{"compound": "Au6GaAl2", "space_group": "C2/c", "method": "DFT-r2SCAN", "3p orbital population per Al atom (occupied states)": 2.3, "band center ε_3p − EF of occupied Al states [eV]": -4.42}
{"compound": "trigonal SnTlKF6", "space_group": "P-31c", "method": "DFT-r2SCAN", "5s orbital population per Sn atom (occupied states)": 0.5, "mean energy of the filled tin 5s states measured from the valence band edge [eV]": -6.29, "5p orbital population per Sn atom (occupied states)": 0.7, "mean energy of the filled tin 5p states measured from the valence band edge [eV]": -3.94, "2p orbital population per F atom (occupied states)": 5.6, "mean energy of the filled fluorine 2p states measured from the valence band edge [eV]": -2.49}
{"compound": "C10H12N2O6SZn", "space_group": "C2/c", "method": "r2SCAN+rVV10", "2p orbital population per N atom (occupied states)": 3.6, "mean energy of the filled nitrogen 2p states measured from the valence band edge [eV]": -4.22, "1s orbital population per H atom (occupied states)": 0.6, "mean energy of the filled hydrogen 1s states measured from the valence band edge [eV]": -5.95, "3d orbital population per Zn atom (occupied states)": 10, "mean energy of the filled zinc 3d states measured from the valence band edge [eV]": -3.86}
{"compound": "tetragonal Ga2Cu2La", "space_group": "P4/nmm", "method": "DFT-r2SCAN", "4s orbital population per Ga atom (occupied states)": 1.2, "band center ε_4s − EF of occupied Ga states [eV]": -6.28, "4p orbital population per Ga atom (occupied states)": 2.4, "band center ε_4p − EF of occupied Ga states [eV]": -2.46}
{"compound": "monoclinic C9H5Cl2NO", "space_group": "P2/c", "method": "r2SCAN+rVV10", "2p orbital population per C atom (occupied states)": 2.6, "mean energy of the filled carbon 2p states measured from the valence band edge [eV]": -5.53, "1s orbital population per H atom (occupied states)": 0.6, "mean energy of the filled hydrogen 1s states measured from the valence band edge [eV]": -6.59, "2p orbital population per O atom (occupied states)": 4.6, "mean energy of the filled oxygen 2p states measured from the valence band edge [eV]": -5.16}
{"compound": "monoclinic C15H18N2O3", "space_group": "P21", "method": "r2SCAN+rVV10", "2p orbital population per C atom (occupied states)": 2.7, "mean energy of the filled carbon 2p states measured from the valence band edge [eV]": -5.15, "1s orbital population per H atom (occupied states)": 0.6, "mean energy of the filled hydrogen 1s states measured from the valence band edge [eV]": -5.78, "2p orbital population per O atom (occupied states)": 4.7, "mean energy of the filled oxygen 2p states measured from the valence band edge [eV]": -4.52}
{"compound": "monoclinic IrNiS4", "space_group": "P21/c", "method": "DFT-r2SCAN", "3d orbital population per Ni atom (occupied states)": 8.5, "band center ε_3d − EF of occupied Ni states [eV]": -3.28, "5d orbital population per Ir atom (occupied states)": 7.5, "band center ε_5d − EF of occupied Ir states [eV]": -4.27, "3p orbital population per S atom (occupied states)": 4.3, "band center ε_3p − EF of occupied S states [eV]": -5.29}
{"compound": "tetragonal Hg4TeSeS2", "space_group": "I-42m", "method": "r2SCAN+rVV10", "5d orbital population per Hg atom (occupied states)": 10, "band center ε_5d − EF of occupied Hg states [eV]": -6.76, "5s orbital population per Te atom (occupied states)": 1.9, "band center ε_5s − EF of occupied Te states [eV]": -11.18, "5p orbital population per Te atom (occupied states)": 4.8, "band center ε_5p − EF of occupied Te states [eV]": -2.26}